When Mg2Ga2Se2S3 in P-3m1 is calculated with the study of doping limits (r2SCAN+rVV10, against HSE06's band edges), the n-type dopability limit below the conduction-band minimum (CBM) is 0.218 eV and the lowest Fermi level attainable by p-type doping, referenced to the VBM is 0.63 eV.

We ran the study of doping limits (r2SCAN+rVV10, against HSE06's band edges) on In2TeSe2 in Cc, no. 9 and found that its n-type dopability limit below the conduction-band minimum (CBM) is -0.45 eV.

When Cu2BeSiTe4 in I-42m is calculated with the study of doping limits (r2SCAN+rVV10, against HSE06's band edges), the n-type dopability limit below the conduction-band minimum (CBM) is 0.71 eV, the lowest Fermi level attainable by p-type doping, referenced to the VBM is -0.24 eV and the lower of the n-type and p-type doping limits is -0.24 eV.

We ran the study of doping limits (r2SCAN, against HSE06's band edges) on wurtzite GaAs in P6_3mc, no. 186 and found that its n-type dopability limit below the conduction-band minimum (CBM) is -0.25 eV and its lowest Fermi level attainable by p-type doping, referenced to the VBM is -0.99 eV.